Simulation summary

r2SCAN run on Y2ZrN3 [C2/m], (10-1) surface finished: surface energy = 1.28 J/m2
HSE06 + SOC run on KNO₃ (nitrate of potash) [R3m, no. 160], negative charge carriers (e⁻) finished: highest power factor over relaxation time (300 K) = 7.9 ×10¹⁰ W/(m K² s), highest power factor over relaxation time (600 K) = 19 ×10¹⁰ W/(m K² s), highest power factor over relaxation time (900 K) = 26 ×10¹⁰ W/(m K² s)
r2SCAN with HSE06 band edges run on YRh–GaN(0001̄) interface (remark: this method failed its lab check) finished: electron barrier = 1.28 eV, hole barrier = 1.87 eV
r2SCAN run on In₃Rh₂Ti₂Zr [Amm2, no. 38] finished: quadrupole coupling size (Ti) = 20.7 MHz, highest NQR line (Ti) = 4.38 MHz, field gradient Vzz (Rh) = 8.39 ×10²¹ V/m², field gradient's asymmetry (Rh) = 0.17
HSE06 run on Pd16Se7 [I-43m] finished: volume = 17.1 Å³/atom
r2SCAN run on CsHB2P2O9 [P21/c] finished: volume = 12.6 Å³/atom
r2SCAN+U run on Mn₃ZnF₈ [C222, no. 21] finished: net moment = 0.42 μB/atom
r2SCAN run on Ga₂RhLa [Cmcm, no. 63] finished: electrons per atom (filled shells, La 5d) = 2.1, band centre from the Fermi level (filled shells, La 5d) = -2.83 eV, electrons per atom (filled shells, La 4f) = 0.2, band centre from the Fermi level (filled shells, La 4f) = -1.84 eV, electrons per atom (filled shells, Rh 4d) = 8.3, band centre from the Fermi level (filled shells, Rh 4d) = -2.75 eV
r2SCAN run on PtRhRuTa [Pmmm, no. 47] finished: quadrupole coupling size (Ru) = 42.7 MHz, highest NQR line (Ru) = 12.8 MHz, field gradient Vzz (Rh) = 2.71 ×10²¹ V/m²
r2SCAN run on defect chalcopyrite zinc gallium sulfide finished: shear modulus = 32 GPa, Young's modulus = 79 GPa
r2SCAN run on Al₇ZnCa₂ [P4̄m2, no. 115] finished: permittivity at 633 nm (ε1) = 8.6, permittivity at 633 nm (ε2) = 36
r2SCAN run on PrCoCuB2 [F222] finished: density of states within about 0.4 eV of the Fermi level = 0.769 states/eV per atom, spin polarisation near the Fermi level = 43.18 %, largest spin moment on one atom = 2.112 μB